* hexagonal B1 Mg1 N3 Zn2 (P6<sub>3</sub>mc): an independent-particle absorption spectrum (r²SCAN+rVV10, shifted to HSE06's gap) Δn at 589 nm 0.020, refractive index n (λ = 589 nm) 2.23, theoretical optical absorption edge minus bandgap 0.05 eV
* hexagonal Ga3 Nb3 O13 Si2 (P-62m): an independent-particle absorption spectrum (r²SCAN, shifted to HSE06's gap) Δn at 589 nm 0.215, refractive index n (λ = 589 nm) 2.44, theoretical optical absorption edge minus bandgap 0.57 eV